At the r2SCAN meta-GGA level, La₂Mo₂N₅ (P4/mmm) shows a lanthanum 5d density of states at the Fermi energy per eV per lanthanum atom of 0.089, a lanthanum 4f density of states at the Fermi energy per eV per lanthanum atom of 0.060, a molybdenum 4d density of states at the Fermi energy per eV per molybdenum atom of 0.57 and a nitrogen 2p density of states at the Fermi energy per eV per nitrogen atom of 0.099.
According to r2SCAN meta-GGA, Ho2SiO4Se (Pbcm) (at 300 K) has a percentage ratio of third-order to harmonic forces under classical thermal sampling of 14, a % of heat-carrying phonon scattering from 4ph processes of 4 and a 100 × κC/(κP + κC) of 10.
At the HSE06+D3 level, BeTe₂Zn (I4̄2d) shows a calculated bandgap energy of 2.7 eV.
According to r2SCAN meta-GGA, the 121Sb Mössbauer spectrum of Rh₃Sb₂Sr (C2/m) has a mean isomer shift δ with respect to InSb of 1.90 mm/s.
At the r2SCAN meta-GGA level, In₃Ir₂La₃ (P6̄2m) shows a calculated bandgap energy of 0.0 eV.
According to PBE0, the Sn-Sn pair (Sn_Hf–Sn_Hf) in monoclinic hafnium oxide (remark: some electrons of Sn_Hf–Sn_Hf(-4) may be the host's own; the host may rearrange around Sn_Hf–Sn_Hf(-4)) has a (4-/2-) thermodynamic transition level above the valence band edge of 5.30 eV.
At the r2SCAN meta-GGA level, Ca₃STe₂ (I4/mmm) (remark: doubtful) shows a CBM effective mass of 0.37 m_0.
According to r2SCAN+rVV10, NbS₄ (C2/c) has a stiffness matrix element C46 of -4.2 GPa.
At the r2SCAN meta-GGA level, Sc3RuC4 (Immm) shows a rigidity modulus of 121 GPa, a modulus of elasticity in tension of 300 GPa, a Poisson ratio (ν) of 0.24, a theoretical density of 5.12 g/cm^3, a K of 188 GPa and a universal anisotropy of 0.26.
According to r2SCAN+U, CaFeGe2O6 (C2/c) has an average Bader charge of Ca of 1.64 e, an average Bader charge of Fe of 1.52 e, an average Bader charge of Ge of 2.44 e and an average Bader charge of O of -1.34 e.
At the r2SCAN+U level, O₁₀Pu₃U₂ (C2/m) shows a magnetic moment at the U site of 1.57 μ_B.
According to r2SCAN+U, CO₄Pu (P6₃/mmc) has an average Bader charge of Pu of 2.54 e, an average Bader charge of C of 2.36 e and an average Bader charge of O of -1.23 e.